First-principles data

KAl2Sb2O6F in #155 by r²SCAN -> computed bandgap energy 3.72 eV
double perovskite Cs2InSbCl6 by rev-vdW-DF2 (remark: with spin-orbit coupling) -> energy above the convex hull of competing phases 83 meV atom⁻¹
Ni2WO6 in #143 by r²SCAN+U -> formation energy -1.50 eV atom⁻¹
Zr3WN6 in #36 by r²SCAN -> optical permittivity ε_opt 8.71, ionic dielectric constant 16.7, n 2.95, refractive index anisotropy (Δn) 0.197, normal-incidence reflectance below the band gap 0.244, high-frequency polarizability α_∞ 21.5 Å³ per formula unit
a-B76H24 (mass density 2.201 g cm⁻³) by r²SCAN+rVV10 (remark: a learned potential made the glass) -> Young's modulus 289.385 GPa, CN_avg 6.195, mean bond distance 1.759 Å, E_form 0.137 eV atom⁻¹, pressure 13.945 GPa
MgZn2S3 in #44, Li_Zn center by r²SCAN with HSE06 band edges -> luminescence band width at 300 K for capture of an electron by the defect with charge 0 0.45 eV
BaCo2GeP in #107 by r²SCAN -> unscreened intraband plasma energy 3.48 eV, minimum unscreened ħω_p over polarizations 2.67 eV, position of the lowest plasmon resonance 12.50 eV, plasmonic FOM (−Re ε/Im ε) at 633 nm 0.09, solar absorptance of an opaque sample 51 %, daylight transmission at 10 nm thickness 41 %
monoclinic zirconia, Al_Zr-Mg_Zr complex by PBE0 (remark: the host may rearrange around Al_Zr–Mg_Zr(-1)) -> association energy for Al_Zr^- + Mg_Zr^0 -> (Al_Zr–Mg_Zr)^- (positive = bound) 1.11 eV